DFT results

When KHgCrCl6 in P-31c is calculated with r2SCAN+U+rVV10, the n(K 3p) per atom summed over filled states is 6.0, the band center ε_3p − E_VBM of occupied K states is -11.42 eV, the n(Hg 5d) per atom summed over filled states is 10, the band center ε_5d − E_VBM of occupied Hg states is -5.01 eV, the n(Cr 3d) per atom summed over filled states is 4.4 and the band center ε_3d − E_VBM of occupied Cr states is -2.01 eV. When RbV(SO4)2 in P-3 is calculated with r2SCAN+U, the n(Rb 4p) per atom summed over filled states is 6.0, the band center ε_4p − E_VBM of occupied Rb states is -9.27 eV, the n(V 3d) per atom summed over filled states is 3.1, the band center ε_3d − E_VBM of occupied V states is -2.21 eV, the n(S 3p) per atom summed over filled states is 1.2 and the band center ε_3p − E_VBM of occupied S states is -7.49 eV. We ran r2SCAN+rVV10 on triclinic C12H24MnN10O10 in P-1, no. 2 and found that its n(N 2p) per atom summed over filled states is 3.0, its band center ε_2p − E_VBM of occupied N states is -5.62 eV, its n(H 1s) per atom summed over filled states is 0.5 and its band center ε_1s − E_VBM of occupied H states is -7.35 eV. When monoclinic La5Sn4 in C2/m, no. 12 is calculated with DFT (r2SCAN), the n(La 5d) per atom summed over filled states is 2.1, the La 5d-band center vs. EF (occupied states) is -1.54 eV, the n(La 4f) per atom summed over filled states is 0.1, the La 4f-band center vs. EF (occupied states) is -1.22 eV, the n(Sn 5s) per atom summed over filled states is 1.4 and the Sn 5s-band center vs. EF (occupied states) is -7.13 eV. We ran DFT (r2SCAN) on trigonal LaYPt2Ga2 in P-3m1, no. 164 and found that its n(Pt 5d) per atom summed over filled states is 8.9, its Pt 5d-band center vs. EF (occupied states) is -3.44 eV, its n(Ga 4s) per atom summed over filled states is 1.2, its Ga 4s-band center vs. EF (occupied states) is -6.59 eV, its n(Ga 4p) per atom summed over filled states is 2.2 and its Ga 4p-band center vs. EF (occupied states) is -2.59 eV. When orthorhombic Ca2B5O9Br in Pnn2, no. 34 is calculated with DFT (r2SCAN), the n(B 2p) per atom summed over filled states is 1.1, the band center ε_2p − E_VBM of occupied B states is -5.13 eV, the n(O 2p) per atom summed over filled states is 5.0, the band center ε_2p − E_VBM of occupied O states is -3.01 eV, the n(Br 4p) per atom summed over filled states is 5.7 and the band center ε_4p − E_VBM of occupied Br states is -1.25 eV. We ran DFT (r2SCAN) on monoclinic Li5TiP3 in C2/c, no. 15 and found that its n(Ti 3d) per atom summed over filled states is 2.8, its band center ε_3d − E_VBM of occupied Ti states is -1.68 eV, its n(P 3p) per atom summed over filled states is 4.5 and its band center ε_3p − E_VBM of occupied P states is -1.61 eV. When monoclinic CuC2N8·H2O in C2/c, no. 15 is calculated with DFT (r2SCAN), the n(N 2p) per atom summed over filled states is 3.2, the band center ε_2p − E_VBM of occupied N states is -4.43 eV, the n(H 1s) per atom summed over filled states is 0.3 and the band center ε_1s − E_VBM of occupied H states is -7.28 eV.